Computed values

Ca5Al2 [Ibam] was studied in r2SCAN, where its formation energy equals -0.17 eV per atom.
monoclinic Na$_{3}$Ce$_{2}$ThSe$_{6}$ [C2/m] was studied in r2SCAN+rVV10, where its states at Fermi level with spin-orbit coupling equals 0.53 per eV per atom.
Within r2SCAN, a neutral V$_\text{In}$ center (next to 4 Te) in triclinic AgIn$_{2}$Te$_{3}$I [P1] (28-atom host supercell) (remark: doubtful: a missing or small moment may come from starting with too little spin, or none) is found to have a calculated gap between filled and empty levels of 0.000 eV.
monoclinic CsRb(NH$_{2}$)$_{2}$ [Pm] was studied in r2SCAN+rVV10, where its field gradient Vzz (Cs) equals -2.96 ×10²¹ V/m², its field gradient's asymmetry (Cs) equals 0.94, its quadrupole coupling size (Cs) equals 0.246 MHz, its highest NQR line (Cs) equals 0.048 MHz, its field gradient Vzz (Rb) equals 0.53 ×10²¹ V/m² and its field gradient's asymmetry (Rb) equals 0.71.
Within r2SCAN, orthorhombic Pd$_{3}$InSb$_{2}$ [Cmcm] (remark: metallic, and in good metals electrons carry most of the heat) is found to have a bulk over shear modulus of 3.64, a longitudinal sound speed of 4.13 km/s, a transverse sound speed of 1.85 km/s, a mean sound speed of 2.09 km/s, a Debye temperature of 228 K and a minimum lattice thermal conductivity of 0.59 W/(m K).
Within r2SCAN+U, NiTi2O5 [C2/c] is found to have an isochoric specific heat at 298 K of 0.633 J/(g K).
Within r2SCAN, UMn₃Na₄S₈ [R-3m, No. 166] is found to have a nearest neighbours (Mn–S) of 2.51 Å, a nearest neighbours (U–S) of 2.62 Å and a nearest neighbours (Na–S) of 2.83 Å.
monoclinic potassium permanganate [P2$_{1}$/c] (spin-paired calculation) was studied in r2SCAN+rVV10, where its calculated band gap equals 2.25 eV.
Within r2SCAN, tetragonal TaNb$_{2}$W$_{5}$ [I4/mmm] is found to have a permittivity at 633 nm (ε1) of -5.3 and a permittivity at 633 nm (ε2) of 20.
Within r2SCAN+rVV10, Na2LaPuSe4 [P2/m] is found to have an electron mass (at 4° from c) of 5.7 m_e and an electron mass (along b) of 18 m_e.
Within r2SCAN, hexagonal ScPt$_{2}$B [P6$_{2}$22] is found to have a resistivity times mean free path along worst axis of 94.6 ×10⁻¹⁶ Ω m².
Within r2SCAN, tetragonal Rh$_{4}$Cu [I4/m] (remark: metallic, and in good metals electrons carry most of the heat) is found to have a bulk over shear modulus of 2.08, a longitudinal sound speed of 5.96 km/s, a transverse sound speed of 3.23 km/s, a mean sound speed of 3.60 km/s, a Debye temperature of 452 K and a minimum lattice thermal conductivity of 1.2 W/(m K).
rhombohedral Cs$_{2}$NaTi$_{3}$F$_{12}$ [R$\bar{3}$m] was studied in r2SCAN+U, where its hole mass (in the ab plane) equals 7.6 m_e.
Within r2SCAN, cubic Nb$_{6}$CuGa [Pm$\bar{3}$] is found to have an elastic constant (C11) of 299 GPa, an elastic constant (C12) of 112 GPa and an elastic constant (C44) of 45.7 GPa.
orthorhombic La$_{2}$Zn$_{2}$SbAsO$_{2}$ [Pmma] was studied in HSE06, where its formation energy equals -1.94 eV per atom.
orthorhombic TiV$_{6}$Mo$_{5}$ [Cmmm] was studied in r2SCAN, where its calculated band gap equals 0.00 eV.